Calculated properties

crystal	space group	method	E_form [eV per atom]
Ni8Bi8SI2	Pmmn, #59	r2SCAN+rVV10	-0.16
TlAu2VO4	P-421c	DFT-r2SCAN	-1.30